Calculations on Nb$_{3}$Cr$_{3}$N (niobium chromium nitride) (Fd$\bar{3}$m, cubic) with PBEsol yield a theoretical density of 8.14 g/cc, an E$_{hull}$ (compound itself excluded from the hull) of 15 meV atom⁻¹ and a total density of states (TDOS) at E$_{F}$ of 1.11 per eV per atom.